Simulation summary

zirconia(111) (Fm-3m)/NaRhO2(0001) (R-3m) by r2SCAN+rVV10 => W_sep 0.558 J m-2, shortest nearest-neighbour distance across the interface 2.36 Å, interface dipole barrier 1.37 eV
FeMo2O8(O2) (P-1) by r2SCAN+rVV10 => average vibrational frequency of the iron atoms 241 cm^-1, average vibrational frequency of the molybdenum atoms 264 cm^-1, average vibrational frequency of the oxygen atoms 425 cm^-1
Ti12AlSn3 (Pmmm) by r2SCAN meta-GGA => DOS(EF) 0.78 per eV per atom
NiV2O6 (C2/c) by r2SCAN+U (remark: without LO-TO splitting) => highest-frequency Γ mode without LO–TO splitting 973 cm^-1